Calculated properties

At the DFT-r2SCAN level, NaLuO2 in R-3m, rhombohedral shows a volume of 13.1 Å³ per atom.